1. In3CrF6 [R-3, No. 148]: r2SCAN+U 2p-projected electron count per F site in the occupied bands 5.6, DOS-weighted average of E − E_VBM over occupied F 2p states -5.43 eV
2. ZrBeB [P63/mmc]: r2SCAN calculated band-gap energy 0.00 eV
3. LaCrF6 [R-3m, No. 166]: r2SCAN+U formation energy -3.73 eV/atom
4. In4Al2AsSb5 [P3m1, No. 156], (0001)-plane biaxial strain: -1%: r2SCAN ε⊥ (normal to the (0001) plane) 0.567 %